We ran r2SCAN+rVV10 on BaMgCo4P4 (P4/mmm) and found that its volume of the conventional unit cell is 150.7 Å³ and its number of formula units Z is 1.